First-principles data

Task: estimate the hybrid DFT (HSE06) result for vanadium at the Hf position in melt-quenched amorphous HfO2 (arithmetic mean over sites) (remark: this method missed its lab check; a learned potential made the glass).
Answer: vertical defect level above Ev, charge state +1 to 0 2.94 eV, vertical transition level (+1 → 0), depth below the conduction band minimum 2.67 eV, vertical defect level above Ev, charge state 0 to +1 0.68 eV, vertical transition level (0 → +1), depth below the conduction band minimum 4.93 eV, vertical defect level above Ev, charge state 0 to -1 4.16 eV and vertical transition level (0 → -1), depth below the conduction band minimum 1.46 eV